Simulation summary

| compound | space group | theory | result |
|---|---|---|---|
| Zr2TaC3 | I4/mmm | r2SCAN meta-GGA | density of states at the Fermi energy including spin-orbit interaction 0.22 per eV per atom; spin-orbit-corrected cohesive energy E_coh 7.83 eV/atom |
| Bi₃Se₃S | P2₁/m, monoclinic | r2SCAN+rVV10 | density of states at the Fermi energy including spin-orbit interaction 0.32 per eV per atom |
| PdCo₂Ta | P4/mmm, tetragonal | r2SCAN meta-GGA | density of states at the Fermi energy including spin-orbit interaction 0.25 per eV per atom |
| PtLi₇O₆ | R3, rhombohedral | r2SCAN meta-GGA | density of states at the Fermi energy including spin-orbit interaction 0.47 per eV per atom; spin-orbit-corrected cohesive energy E_coh 4.07 eV/atom |
| Sc₃Sb₂Se | Immm, orthorhombic | r2SCAN meta-GGA | density of states at the Fermi energy including spin-orbit interaction 0.37 per eV per atom |
| BiY₃Sb₂ | Immm, orthorhombic | r2SCAN+rVV10 | density of states at the Fermi energy including spin-orbit interaction 0.13 per eV per atom |
| ScCuTlSe₃ | P2₁/m, monoclinic | r2SCAN+rVV10 | density of states at the Fermi energy including spin-orbit interaction 0.44 per eV per atom |
| Ga₈Au₂Pd | C2/m, monoclinic | r2SCAN meta-GGA | density of states at the Fermi energy including spin-orbit interaction 0.31 per eV per atom |
| CaPtCd2 | Pnma | r2SCAN meta-GGA | density of states at the Fermi energy including spin-orbit interaction 0.45 per eV per atom |
| PtCoHf₂ | Cmcm, orthorhombic | r2SCAN meta-GGA | density of states at the Fermi energy including spin-orbit interaction 0.44 per eV per atom; spin-orbit-corrected cohesive energy E_coh 6.23 eV/atom |
| Ni₃HfSc₂ | Cmmm, orthorhombic | r2SCAN meta-GGA | density of states at the Fermi energy including spin-orbit interaction 0.73 per eV per atom; spin-orbit-corrected cohesive energy E_coh 5.08 eV/atom |
| Y₃Sb₂As | P3̄m1, trigonal | r2SCAN+rVV10 | density of states at the Fermi energy including spin-orbit interaction 0.11 per eV per atom |
| NiCrTa | Amm2, orthorhombic | r2SCAN meta-GGA | density of states at the Fermi energy including spin-orbit interaction 0.90 per eV per atom; spin-orbit-corrected cohesive energy E_coh 5.27 eV/atom |
| La₆SiTe₅ | C2/m, monoclinic | r2SCAN+rVV10 | density of states at the Fermi energy including spin-orbit interaction 0.52 per eV per atom |
| Ba2GeSbTe5 | Cmc21 | r2SCAN+rVV10 | density of states at the Fermi energy including spin-orbit interaction 0.09 per eV per atom |
| Ca4IrAg | C2/c | r2SCAN meta-GGA | density of states at the Fermi energy including spin-orbit interaction 0.54 per eV per atom |
| PtPdSe₄ | P2/m, monoclinic | r2SCAN+rVV10 | density of states at the Fermi energy including spin-orbit interaction 0.31 per eV per atom |
| ZrTa2NbB4 | Pmm2 | r2SCAN meta-GGA | density of states at the Fermi energy including spin-orbit interaction 0.22 per eV per atom; spin-orbit-corrected cohesive energy E_coh 7.30 eV/atom |
| Sc5HfIr6 | Immm | r2SCAN meta-GGA | density of states at the Fermi energy including spin-orbit interaction 0.53 per eV per atom; spin-orbit-corrected cohesive energy E_coh 6.45 eV/atom |
| Nb5VW4 | P4/mmm | r2SCAN meta-GGA | density of states at the Fermi energy including spin-orbit interaction 0.79 per eV per atom; spin-orbit-corrected cohesive energy E_coh 6.68 eV/atom |
| Pt5Au | C2/m | r2SCAN meta-GGA | density of states at the Fermi energy including spin-orbit interaction 1.28 per eV per atom |
| SnAlAu₂Ba | P4/nmm, tetragonal | r2SCAN meta-GGA | density of states at the Fermi energy including spin-orbit interaction 0.49 per eV per atom |
| MnAgTe₃ | R3̄, rhombohedral | r2SCAN+rVV10 | density of states at the Fermi energy including spin-orbit interaction 0.49 per eV per atom |
| IrY₁₀Sb₅ | Pmc2₁, orthorhombic | r2SCAN+rVV10 | density of states at the Fermi energy including spin-orbit interaction 0.63 per eV per atom |